DFT results

DFT (r2SCAN) run on Y2RhGe (Amm2) finished: conventional cell volume = 177.7 Å³, number of atoms in the cell = 8
DFT (r2SCAN) run on TmCo2B2C (I4/mmm) finished: conventional cell volume (Z = 2) = 125.6 Å³
DFT (r2SCAN) run on strontium manganese niobium oxide (Sr2MnNbO6) (I4/m, #87) finished: conventional cell volume = 249.4 Å³, number of formula units Z = 2, volume per atom = 12.47 Å³
PET-OMAD-S (machine-learned potential) run on Sc-Ti compound ScTi7 (P-6m2, #187) finished: conventional cell volume (8 atoms) = 138.8 Å³